First-principles data

NaInSbH (P6_3mc); PET-MAD-S 1.6 (machine-learned potential); energy of formation -0.28 eV per atom
Mg2GaAl2 (P2/m); DFT (PBEsol); energy of formation -0.03 eV per atom
kesterite-type Cu2ZnGeTe4; hybrid DFT (HSE06) (remark: doubtful: it includes the strain energy of another functional's geometry); energy of formation -0.31 eV per atom
Zr3Co2AuAl3 (P-62m); DFT (r2SCAN); energy of formation -0.56 eV per atom
Nb2RuIr (P4/mmm); DFT (r2SCAN); energy of formation -0.38 eV per atom
BaCdPF (P4/nmm); hybrid DFT (HSE06); energy of formation -1.95 eV per atom
Ba2SnBiAs (P21/m); r2SCAN+rVV10; energy of formation -0.96 eV per atom
NdScNpO6 (P-31c); DFT (r2SCAN); energy of formation -3.46 eV per atom
K2Na4Ge2O7 (P2_1); DFT (r2SCAN); energy of formation -1.90 eV per atom
HfTi2Ni3PdAs4 (Pm); DFT (r2SCAN); energy of formation -0.77 eV per atom
NbAuAl (P-6m2); GAM; energy of formation -0.09 eV per atom
Ti4AuAlC2 (P-6m2); DFT (r2SCAN); energy of formation -0.76 eV per atom